Simulation summary

| Crystal | Symmetry | Method | ΔH_f [eV/atom] |
|---|---|---|---|
| Ag3SF2 | Immm | r2SCAN meta-GGA | -0.8 |